First-principles data

scandium titanium nitride Sc10Ti13N27 (C2/m)
functional: PBEsol
volume of the conventional unit cell (Z = 2): 1079 Å³
volume per atom: 10.79 Å³

Cs2PbSe2O8 (R-3m)
functional: r2SCAN
volume of the conventional unit cell (hexagonal axes, Z = 3): 701.2 Å³
volume per atom: 17.98 Å³

cobalt vanadium oxide Co3V2O9 (P-1)
functional: r2SCAN
volume of the conventional unit cell (14 atoms): 162.7 Å³
volume per atom: 11.62 Å³

Mn-Ni-Ga-Sn compound Mn2Ni4GaSn (P4/mmm)
functional: r2SCAN
volume of the conventional unit cell (8 atoms): 102.5 Å³
volume per atom: 12.81 Å³

europium gadolinium aluminum oxide EuGdAlO4 (I4mm)
functional: PBE
volume of the conventional unit cell: 170.5 Å³
number of atoms in the cell: 14
volume per atom: 12.18 Å³

tin magnesium oxide Sn2MgO3 (Cmm2)
functional: SevenNet-0 (machine-learned potential)
volume of the conventional unit cell: 464.7 Å³
number of atoms in the cell: 24

Ir-Co compound Ir2Co (C2/m)
functional: PBEsol
volume of the conventional unit cell (Z = 4): 155.2 Å³

WMoP3Sb (Cm)
functional: PET-MAD-S 1.6 (machine-learned potential)
volume of the conventional unit cell (12 atoms): 197.6 Å³
volume per atom: 16.46 Å³

Cs2U3ReO12 (R-3m)
functional: r²SCAN+U
volume of the conventional unit cell (hexagonal axes, Z = 3): 1013 Å³
volume per atom: 18.76 Å³

Zn7HgSe7Te (P3m1)
functional: PET-OMAD-S (machine-learned potential)
volume of the conventional unit cell: 381.2 Å³
number of formula units Z: 1
volume per atom: 23.82 Å³

rock-salt caesium fluoride
functional: r2SCAN
volume of the conventional unit cell: 217.3 Å³
number of atoms in the cell: 8

hafnium tantalum vanadium carbide Hf2Ta3VC4 (C2)
functional: r2SCAN
volume of the conventional unit cell (Z = 2): 266.4 Å³
volume per atom: 13.32 Å³

francium magnesium phosphide FrMgP (P4/nmm)
functional: r²SCAN+rVV10
volume of the conventional unit cell: 179.9 Å³
number of formula units Z: 2

MgSbO2F (P21/m)
functional: LDA
volume of the conventional unit cell (10 atoms): 126.8 Å³

In3PAs2 (P3m1)
functional: PET-OMat-S (machine-learned potential)
volume of the conventional unit cell (6 atoms): 171.4 Å³
volume per atom: 28.57 Å³

Cu3Au-type PtNi3
functional: PBEsol
volume of the conventional unit cell (Z = 1): 46.65 Å³

YBO2Se (Cmc21)
functional: r²SCAN+rVV10
volume of the conventional unit cell (Z = 4): 383.0 Å³
volume per atom: 19.15 Å³

actinium nickel iodide Ac2Ni2I (P-6m2)
functional: r²SCAN+rVV10
volume of the conventional unit cell: 140.1 Å³
number of formula units Z: 1

In6TeSe2S3 (P3m1)
functional: MACE-MPA-0+D3(BJ) (machine-learned potential)
volume of the conventional unit cell: 352.9 Å³
number of atoms in the cell: 12

Sc-Ni-Pd-Sn compound Sc3NiPd2Sn3 (P-62m)
functional: r2SCAN
volume of the conventional unit cell (Z = 1): 168.2 Å³

niobium monoselenide (P-6m2)
functional: PBE
volume of the conventional unit cell: 35.94 Å³
number of formula units Z: 1
volume per atom: 17.97 Å³

ordered Cs0.5Rb0.5BiS2 (C2)
functional: PET-MAD-S 1.6 (machine-learned potential)
volume of the conventional unit cell (16 atoms): 579.0 Å³

Al3In2NAs4 (Imm2)
functional: MACE-MPA-0 (machine-learned potential)
volume of the conventional unit cell (Z = 2): 448.3 Å³

SrPb(SeO4)2 (I-4)
functional: r2SCAN
volume of the conventional unit cell (24 atoms): 339.4 Å³

Ge3Sn (P-4m2)
functional: r2SCAN
volume of the conventional unit cell: 103.1 Å³
number of formula units Z: 1

ordered Ca3Mg0.5Cd1.5Ga (I4mm)
functional: LDA
volume of the conventional unit cell: 604.2 Å³
number of atoms in the cell: 24

La-Au-Ag-Al compound LaAu2AgAl2 (P-3m1)
functional: PBEsol
volume of the conventional unit cell: 119.8 Å³
number of formula units Z: 1

indium chromium oxide InCrO3 (Pnma)
functional: HSE06
remark: not the ground state
volume of the conventional unit cell (Z = 4): 208.8 Å³

Mg2IrIn (P4/mmm)
functional: r2SCAN
volume of the conventional unit cell (Z = 1): 73.36 Å³
volume per atom: 18.34 Å³

titanium aluminum ruthenium nitride Ti2AlRuN4 (P-6m2)
functional: MS-PBEl
volume of the conventional unit cell (8 atoms): 77.27 Å³

scandium gallium arsenide Sc5GaAs6 (P4/mmm)
functional: r2SCAN
volume of the conventional unit cell (12 atoms): 247.1 Å³
volume per atom: 20.59 Å³

NaLaTe2 (R-3m)
functional: PBEsol
volume of the conventional unit cell (hexagonal axes): 402.2 Å³
number of formula units Z: 3